* tetragonal Rb2TlScCl6 (P4/mmm): PET-OMAD-S (machine-learned potential) volume of the conventional unit cell (10 atoms) 319.0 Å³, volume per atom 31.90 Å³
* cubic BaCaHfSnO6 (F-43m): GGA-PBEsol volume of the conventional unit cell 548.9 Å³, number of formula units Z 4, volume per atom 13.72 Å³